Formula & Space group & Case & Functional & Remark & Result \\
\hline
AgGaS0.5Se1.5 & I-42d & random alloy & HSE06 & - & computed band-gap energy 1.58 eV \\
AgY$_2$Mg & P4mm, tetragonal & - & HSE06 & - & computed band-gap energy 0.00 eV \\
Si$_{1-x}$Ge$_x$ (x = 0.3125)/Si$_{1-x}$Ge$_x$ (x = 0.5625) heterojunction on Si(001) & - & - & HSE06 + spin-orbit coupling & - & CBM of Si$_{0.4375}$Ge$_{0.5625}$ relative to Si$_{0.6875}$Ge$_{0.3125}$ 0.096 eV; VBM of Si$_{0.6875}$Ge$_{0.3125}$ relative to Si$_{0.4375}$Ge$_{0.5625}$ -0.258 eV; computed band gap E$_g$ of Si$_{0.6875}$Ge$_{0.3125}$ 0.896 eV; computed band gap E$_g$ of Si$_{0.4375}$Ge$_{0.5625}$ 0.733 eV \\
Zr$_4$O$_5$N$_2$ & P1, triclinic & - & r2SCAN & - & modulus of elasticity in shear 113 GPa; Young's modulus (Y) 291 GPa; Poisson's ratio ν 0.28; mass density 5.97 g/cm^3; bulk modulus of elasticity 224 GPa; Ranganathan–Ostoja-Starzewski anisotropy index 0.32 \\
manganese(III) arsenate & Cc, monoclinic & - & r²SCAN+U & - & ΔE$_f$ -1.62 eV/atom \\
CuNa$_2$P & Cmcm, orthorhombic & (1 0 0) facet, sites: 1 & the study of adsorption in the RPA (on RPBE's orbitals and r²SCAN's structures) & - & H adsorption energy (RPA) 0.78 eV \\
Sr3Y2Ge3O12 & Ia-3d & - & r2SCAN & - & mass density 5.01 g/cm^3; ΔE vs. competing phases -42 meV per atom; cohesive energy 5.87 eV/atom \\
AlAs/AlP heterojunction on AlAs$_{0.9375}$P$_{0.0625}$(001) & - & - & HSE06 + spin-orbit coupling & - & CBM of AlP relative to AlAs -0.430 eV; VBM of AlAs relative to AlP 0.338 eV; computed band gap E$_g$ of AlAs 1.974 eV; computed band gap E$_g$ of AlP 1.882 eV \\
Ba6In5N & R-3c & (10-11) surface, ending in half a plane of N over In & r2SCAN & - & mean in-plane tensile surface stress 0.0 N/m \\
WNb & Cmmm, orthorhombic & - & r2SCAN & - & Nb 4d PDOS at E$_F$ (states/eV/Nb atom) 0.55; W 5d PDOS at E$_F$ (states/eV/W atom) 0.43 \\
Ir$_2$Ce$_3$B$_2$N$_3$ & I4/mmm, tetragonal & - & r2SCAN & - & ΔE$_f$ -1.34 eV/atom \\
AlGa$_2$Sb$_3$ & I$\bar{4}$m2, tetragonal & interstitial Sb & r²SCAN+rVV10 with HSE06 band edges & - & number of unpaired electrons in the +1 charge state 0.00; number of unpaired electrons in the 0 charge state 1; number of unpaired electrons in the -1 charge state 0.00 \\
Ag3NbSe2S2 & Cmm2 & interstitial H & r²SCAN+rVV10 with HSE06 band edges & - & (+/0) charge transition level above the VBM 1.05 eV; donor ionization energy (+/0) 1.23 eV; acceptor ionization energy (0/−) 1.35 eV; (0/−) charge transition level below the CBM 0.93 eV \\
Mn4Hg2SeTe5 & Cm & - & MACE-MPA-0 (machine-learned potential) & - & ΔE$_f$ -0.19 eV/atom \\
NaCu2HgF8 & I422 & - & r2SCAN & - & computed energy gap for the semiconducting spin direction 1.97 eV \\
a-Si$_{0.63}$Ca$_{0.14}$Zn$_{0.12}$Zr$_{0.11}$O$_x$ & - & - & r²SCAN+rVV10 & a learned potential made the glass; this method failed its lab check; its conductivities tend to be low & Allen-Feldman thermal conductivity at 600 K 0.870 W/(m·K) \\
HfSc$_4$N$_5$ & Immm, orthorhombic & (0 1 0) facet & BEEF-vdW, on RPBE's structures & - & E$_{ads}$(O) from BEEF-vdW -0.17 eV \\
Zr$_2$TiN & Immm, orthorhombic & keeping the HfZr$_2$N lattice & PBEsol & - & lowest zone-center optical phonon frequency (negative if imaginary) 160.3 cm⁻¹ \\
antimony selenobromide & Pnma, orthorhombic & - & r²SCAN+rVV10 & - & ratio of bulk to shear moduli (K/G) 2.18; P-wave velocity V$_P$ 2.57 km/s; speed of sound (transverse waves) 1.37 km/s; Debye velocity 1.53 km/s; Debye characteristic temperature 149 K; minimum lattice thermal conductivity 0.31 W/(m·K) \\
Mo$_3$V$_2$NbSi$_2$ & C2, monoclinic & - & HSE06 & - & near-Fermi-level density of states (DOS, window half-width ≈ 0.4 eV) 0.323 states/eV per atom; alloy formation enthalpy from the R32 parent compounds V$_3$Mo$_3$Si$_2$ and Nb$_3$Mo$_3$Si$_2$ 28.48 meV per atom \\
NiCa$_4$O$_6$ & R$\bar{3}$c, rhombohedral & self-trapped hole polaron & r2SCAN & - & E$_{ST}$ 0.27 eV; E$_t$ − E$_v$ 0.76 eV; distortion energy E$_{dist}$ 0.49 eV \\
ZrPd9Sb2 & P4/mmm & neutral Pd vacancy (site 4 of 4), 24-atom cell & r2SCAN & - & mean radial displacement of the defect's first coordination shell (positive outward) -0.036 Å; maximum host-atom displacement Δr$_{max}$ 0.111 Å \\
PtPd$_9$Mg$_2$ & P4/mmm, tetragonal & - & r2SCAN & - & ΔE$_f$ -0.33 eV/atom \\
La$_6$P$_2$Te$_3$Se & C2/m, monoclinic & - & r²SCAN+rVV10 & - & CIELAB lightness L* 52; CIELAB red-green coordinate a* -9; b* coordinate in CIELAB colour space -9; C* (CIELAB color) 13 \\
CoLaGe$_2$ & Cmcm, orthorhombic & - & PBEsol+DMFT at 600 K with a fixed double counting & - & share of the density of states projected onto magnetic ions at the poorer gap edge in dynamical mean-field theory (0 if there is no gap or a wide band sets it) 0.00 % \\
In$_2$Ag$_3$Ba & P6/mmm, hexagonal & - & r2SCAN & - & In-site V$_{zz}$ -10.6 ×10²¹ V/m²; electric field gradient asymmetry η at the indium nucleus 0.00; magnitude of the In quadrupole coupling constant 197 MHz; highest NQR transition frequency for In 32.8 MHz \\
monoclinic Ba$_2$ZnO$_3$(010)/orthorhombic Rh$_2$S$_3$(100) & - & - & r²SCAN+rVV10 with HSE06 band edges & - & VBM of Ba$_2$ZnO$_3$ relative to Rh$_2$S$_3$ -0.57 eV; CBM of Ba$_2$ZnO$_3$ relative to Rh$_2$S$_3$ 2.75 eV \\
KHf2PbO6 & C2/c & - & PBEsol & - & ΔE$_f$ -2.57 eV/atom \\
Ca6N2Te3 & R-3c & at 600 K & r²SCAN+rVV10 & - & frequency at 50% cumulative lattice thermal conductivity 48 cm⁻¹; frequency at 90% cumulative lattice thermal conductivity 173 cm⁻¹ \\
PtPd$_8$Ca$_2$Sr & R$\bar{3}$m, rhombohedral & - & r2SCAN & - & magnitude of the Ca quadrupole coupling constant 0.600 MHz; highest NQR transition frequency for Ca 0.129 MHz \\
Al$_{16}$Pt$_9$Ba$_2$ & Immm, orthorhombic & - & r2SCAN & - & average Bader volume of Ba 23.8 Å^3; average Bader volume of Pt 33.8 Å^3; average Bader volume of Al 7.5 Å^3 \\
trigonal SiO$_2$(01$\bar{1}$1)/cubic In$_2$O$_3$(100) & - & - & r²SCAN+rVV10 & - & shortest interfacial contact distance 1.58 Å \\